1. Fe4Ni15Ir (P4/mmm): r2SCAN energy above the convex hull 16 meV per atom, E_coh per atom 4.87 eV per atom, electronic DOS g(E_F) 0.77 per eV per atom, band value of the electronic specific heat coefficient 36.2 mJ/(mol K²), mass density 9.77 g/cm^3, formation energy per atom including spin-orbit coupling -0.092 eV per atom